Computed values

Calculations on K2LiAsS4 (space group Fddd) with r²SCAN+rVV10 yield an As–S nearest-neighbor distance of 2.17 Å, a Li–S nearest-neighbor distance of 2.39 Å and a K–S nearest-neighbor distance of 3.30 Å.
Calculations on NbVPd4 (space group Pmmm) with DFT (r2SCAN) yield a closest Pd–Pd contact distance of 2.70 Å, a V–Pd nearest-neighbor distance of 2.74 Å and a Nb–Pd nearest-neighbor distance of 2.78 Å.
With r²SCAN+rVV10, we obtain for Cd3ZnSe4 (space group P-43m) a Zn–Se nearest-neighbor distance of 2.46 Å and a Cd–Se nearest-neighbor distance of 2.64 Å.
Calculations on KPt2F11 (space group Ibam) with DFT (r2SCAN) yield a Pt–F nearest-neighbor distance of 1.87 Å and a K–F nearest-neighbor distance of 2.75 Å.
With DFT (r2SCAN), we obtain for KY2CuS4 (space group Cmcm) a Cu–S nearest-neighbor distance of 2.32 Å, an Y–S nearest-neighbor distance of 2.71 Å and a K–S nearest-neighbor distance of 3.11 Å.
With DFT (r2SCAN), we obtain for Y2WO3(SeO3)3 (space group P-1) a Se–O nearest-neighbor distance of 1.67 Å, a W–O nearest-neighbor distance of 1.76 Å and an Y–O nearest-neighbor distance of 2.27 Å.
Calculations on TmAlGe (space group Cmcm) with DFT (r2SCAN) yield an Al–Ge nearest-neighbor distance of 2.69 Å and a Tm–Ge nearest-neighbor distance of 2.89 Å.
With r²SCAN+rVV10, we obtain for Ag3InCl7 (space group Cm) an In–Cl nearest-neighbor distance of 2.43 Å and an Ag–Cl nearest-neighbor distance of 2.51 Å.
With DFT (r2SCAN), we obtain for Y6AgIn5 (space group Cmmm) an Y–In nearest-neighbor distance of 3.18 Å and an Y–Ag nearest-neighbor distance of 3.20 Å.
Calculations on Y3SnB (space group Pm-3m) with DFT (r2SCAN) yield an Y–B nearest-neighbor distance of 2.51 Å and an Y–Sn nearest-neighbor distance of 3.55 Å.
Calculations on YZn3Sb3 (space group P63/mmc) with r²SCAN+rVV10 yield a Zn–Sb nearest-neighbor distance of 2.54 Å and an Y–Sb nearest-neighbor distance of 3.13 Å.
With r²SCAN+U+rVV10, we obtain for Cu2NpI6 (space group C2/m) a Cu–I nearest-neighbor distance of 2.60 Å and a Np–I nearest-neighbor distance of 2.99 Å.
Calculations on La2RhPt3Zn4 (space group P-4m2) with DFT (r2SCAN) yield a Pt–Zn nearest-neighbor distance of 2.49 Å, a Rh–Zn nearest-neighbor distance of 2.51 Å and a La–Zn nearest-neighbor distance of 3.25 Å.
Calculations on Ca2HgO2Br2 (space group C2/m) with DFT (r2SCAN) yield a Hg–O nearest-neighbor distance of 2.01 Å, a Ca–O nearest-neighbor distance of 2.28 Å and a Ca–Br nearest-neighbor distance of 3.19 Å.
Calculations on Ca3NiP4 (space group Immm) with DFT (r2SCAN) yield a closest P–P contact distance of 2.24 Å, a Ni–P nearest-neighbor distance of 2.25 Å and a Ca–P nearest-neighbor distance of 2.88 Å.
With DFT (r2SCAN), we obtain for PdIrF6 (space group R-3) an Ir–F nearest-neighbor distance of 1.94 Å and a Pd–F nearest-neighbor distance of 2.18 Å.
Calculations on LiCeBe2H8 (space group P-3) with DFT (r2SCAN) yield a Be–H nearest-neighbor distance of 1.41 Å, a Li–H nearest-neighbor distance of 1.92 Å and a Ce–H nearest-neighbor distance of 2.36 Å.
Calculations on CrSb2F12 (space group P-1) with r²SCAN+U+rVV10 yield a Sb–F nearest-neighbor distance of 1.85 Å and a Cr–F nearest-neighbor distance of 2.00 Å.
With DFT (r2SCAN), we obtain for Y2Rh3IrGe4 (space group P-4m2) a Rh–Ge nearest-neighbor distance of 2.44 Å, an Ir–Ge nearest-neighbor distance of 2.45 Å and an Y–Ge nearest-neighbor distance of 3.16 Å.
Calculations on CoNi14Zn (space group Amm2) with DFT (r2SCAN) yield a Co–Ni nearest-neighbor distance of 2.46 Å, a closest Ni–Ni contact distance of 2.46 Å and a Ni–Zn nearest-neighbor distance of 2.46 Å.
With r²SCAN+rVV10, we obtain for C16H12N2O5Pb (space group C2/c) a H–C nearest-neighbor distance of 1.08 Å, a C–O nearest-neighbor distance of 1.25 Å, a N–C nearest-neighbor distance of 1.32 Å, a closest C–C contact distance of 1.36 Å and a N–Pb nearest-neighbor distance of 2.55 Å.
With DFT (r2SCAN), we obtain for Ba4BiInO8 (space group Cmmm) a Bi–O nearest-neighbor distance of 2.09 Å, an In–O nearest-neighbor distance of 2.14 Å and a Ba–O nearest-neighbor distance of 2.56 Å.
With r²SCAN+U, we obtain for Rb2FePu3O12 (space group C2/m) a Pu–O nearest-neighbor distance of 1.88 Å, a Fe–O nearest-neighbor distance of 1.96 Å and a Rb–O nearest-neighbor distance of 3.26 Å.
With DFT (r2SCAN), we obtain for TiCrP (space group Pnma) a Cr–P nearest-neighbor distance of 2.37 Å and a Ti–P nearest-neighbor distance of 2.53 Å.